DFT-r2SCAN predicts that SrMg6Cu2 (P4/mmm) has a NN Cu–Cu separation of 2.45 angstrom, a d_NN(Mg–Cu) of 2.73 angstrom, a NN Mg–Mg separation of 3.13 angstrom and a d_NN(Sr–Cu) of 3.37 angstrom.
DFT-PBEsol predicts that alpha-Y has a magnetic moment per atom of 0.0 μB per atom.
DFT-r2SCAN gives PbClF (Pnma) a valence-band separation E_v1 − E_v2 of 0.00 eV.
PET-OMat-S+D3(BJ) (machine-learned potential) predicts that GeIBr2 (C2/m) (at 8 GPa) has a minimum optical phonon frequency ω_min at the Γ point (imaginary modes negative) of 47.30 cm-1.